First-principles data

1. AuBiK2 (Cmcm): r2SCAN+rVV10 and r2SCAN wavenumber ν̃ of the most intense IR line 82 cm-1, intensity of the strongest infrared line 65.9 km/mol, combined IR intensity of all vibrational modes 288 km/mol, highest infrared-active longitudinal optical mode frequency 160 cm-1
2. STe (P1): r2SCAN + spin-orbit coupling (remark: The undoped crystal's own electrons and holes change the coefficient by 10 μV/K or more up to 10¹⁸ per cm³ at 900 K, and the second set's often at heavier doping and lower temperature too. Those values hang on the gap, and on giving electrons and holes the same relaxation time. r2SCAN usually makes a gap too narrow. HSE06 gives these bands a gap of 1.33 eV) undoped Seebeck coefficient along the best-conducting direction at 600 K 598 uV/K, undoped Seebeck coefficient along the best-conducting direction at 900 K 454 uV/K, Seebeck coeff. (intrinsic, 2nd most conductive direction, 600 K) 142 uV/K, Seebeck coeff. (intrinsic, 2nd most conductive direction, 900 K) 102 uV/K, Seebeck coefficient S of the undoped material at 600 K along the principal axis of lowest conductivity -157 uV/K
3. BaK2O5Os (Immm), 189Os Mössbauer spectroscopy: DFT-r2SCAN Os isomer shift relative to a ¹⁸⁹Ir source -0.83 mm/s
4. ω-Al7Cu2Fe: DFT-r2SCAN average volume of iron atoms by Bader partitioning 34.7 Å3, average volume of copper atoms by Bader partitioning 19.8 Å3, average volume of aluminum atoms by Bader partitioning 9.9 Å3
5. C2NZr3 (P-3m1): DFT-r2SCAN formation enthalpy -1.41 eV/atom
6. CuP2ScSe6 (P-31c), same cell size and shape as ScAgP2Se6: r2SCAN+D3(BJ) computed lowest direct bandgap 1.113 eV
7. Ba3LaYS6 (R-3c): r2SCAN+rVV10 5p orbital population per Ba atom (occupied states) 6.0, Ba 5p-band center vs. VBM (occupied states) -11.80 eV, 5d orbital population per La atom (occupied states) 1.8, 4f orbital population per La atom (occupied states) 0.2, La 4f-band center vs. VBM (occupied states) -0.90 eV, 4d orbital population per Y atom (occupied states) 1.9
8. O4SeSiSm2 (Pbcm), at a temperature of 300 K: DFT-r2SCAN ω at 50% κ_ph accumulation (100 nm grains) 73 cm-1, ω at 90% κ_ph accumulation (100 nm grains) 316 cm-1
9. EuP5O14 (P21/c): DFT-r2SCAN N_v at 300 K 5.1e+20 cm^-3, VB1–VB2 splitting in the spin channel of the VBM 0.00 eV, separation of the valence-band edges of the two spin channels 0.08 eV
10. Ag2TeO3 (P21/c), Ag on Te's site: DFT-HSE06 (-2/-3) charge transition level above the VBM 1.66 eV, (-2/-3) charge transition level below the CBM 1.46 eV
11. calcite CCaO3: MS2 bulk elastic modulus 80 GPa; vs expt.: bulk modulus 69 GPa (calcite, 298 K)
12. Ge2IrRhSr2 (Ibam): r2SCAN+rVV10 mean Bader effective charge Q_B of Sr 1.23 e, mean Bader effective charge Q_B of Rh -0.59 e, mean Bader effective charge Q_B of Ir -0.92 e, mean Bader effective charge Q_B of Ge -0.48 e